When Ca2VCl6 (calcium vanadium chloride) (space group C2/m, no. 12) is calculated with r2SCAN+U+rVV10 (remark: the magnetic order is undecided), the magnetic moment is 3.00 μB per formula unit.
We ran GGA-PBEsol on MnFe2PtNi2 intermetallic (space group C2/m, no. 12) (remark: another spin order may be lower) and found that its magnetic moment is 9.80 μB per formula unit.
When TaBeP (tantalum beryllium phosphide) (space group Pnma, no. 62) is calculated with r²SCAN, the magnetic moment is 0.00 μB per formula unit.
When Na2SnS3 (space group C2/m) is calculated with GGA-PBE, the magnetic moment is 0.00 μB per formula unit.
We ran optB86b-vdW on PrN (praseodymium nitride) (space group R3m, no. 160) (remark: 4f moments left out) and found that its magnetic moment is 0.00 μB per formula unit.
When Ru2Ir intermetallic (space group P63/mmc, no. 194) is calculated with GGA-PBEsol, the magnetic moment is 0.00 μB per formula unit.
When Mn2ZnB2 (manganese zinc boride) (space group Cmmm, no. 65) is calculated with r²SCAN, the magnetic moment is 5.69 μB per formula unit.
We ran vdW-DF-cx+U on LiFeZr2O6 (lithium iron zirconium oxide) (space group R3, no. 146) (remark: another spin order may be lower) and found that its magnetic moment is 5.0 μB per formula unit.
We ran r²SCAN on ScHfSi2 (scandium hafnium silicide) (space group P21/m, no. 11) and found that its magnetic moment is 0.00 μB per formula unit.
When Mn3Rh3Sn2 intermetallic (space group P4mm, no. 99) is calculated with GGA-PBEsol (remark: another spin order may be lower), the magnetic moment is 8.78 μB per formula unit.
We ran HSE06 on MgAlAsTe (space group Pna21, no. 33) and found that its magnetic moment is 0.00 μB per formula unit.
When double perovskite Ba2SmSbO6 is calculated with r2SCAN+rVV10 (remark: 4f moments left out), the magnetic moment is 0.00 μB per formula unit.